Calculated properties

compound & space group & theory & result & measured \\
\hline
BiIrSe & P213 & r2SCAN meta-GGA & ρ$_{calc}$ 12.49 g cm⁻³; energy relative to competing phases -73 meV atom⁻¹ & density 12.82 g/cm³ (pyrite type, 298 K, ordered, X-ray density) \\
lithium chromium niobium fluoride Li$_{3}$Cr$_{5}$NbF$_{18}$ & P321, no. 150 & r²SCAN+U & ρ$_{calc}$ 3.77 g cm⁻³; energy relative to competing phases 55 meV atom⁻¹ & - \\
lithium bismuth hafnium oxide LiBiHf$_{2}$O$_{6}$ & Pmc2$_{1}$, no. 26 & r2SCAN meta-GGA & ρ$_{calc}$ 8.78 g cm⁻³; energy relative to competing phases 34 meV atom⁻¹; cohesive energy per atom 6.26 eV atom⁻¹ & - \\
YC$_{2}$H & Cmcm, no. 63 & r2SCAN meta-GGA & ρ$_{calc}$ 4.68 g cm⁻³; cohesive energy per atom 5.55 eV atom⁻¹; DOS(E$_{F}$) 0.057 per eV per atom & - \\
LaNi$_{2}$Sn$_{2}$ intermetallic & P4/nmm, no. 129 & r2SCAN meta-GGA & ρ$_{calc}$ 8.07 g cm⁻³; energy relative to competing phases -14 meV atom⁻¹; cohesive energy per atom 4.53 eV atom⁻¹; DOS(E$_{F}$) 0.63 per eV per atom & - \\
caesium dithionate (Cs$_{2}$S$_{2}$O$_{6}$) & P6$_{3}$mc, no. 186 & r²SCAN+rVV10 & ρ$_{calc}$ 3.68 g cm⁻³; energy relative to competing phases 21 meV atom⁻¹; cohesive energy per atom 4.31 eV atom⁻¹ & Cs2S2O6 (hexagonal K1_2, P6322): density 3.49 g/cm³ \\
K$_{2}$Mg$_{3}$SiP$_{4}$ & C222, no. 21 & LAK & ρ$_{calc}$ 2.08 g cm⁻³; energy relative to competing phases 35 meV atom⁻¹ & - \\
natisite-type lithium titanosilicate & - & r²SCAN+U & ρ$_{calc}$ 3.10 g cm⁻³; energy relative to competing phases -12 meV atom⁻¹ & - \\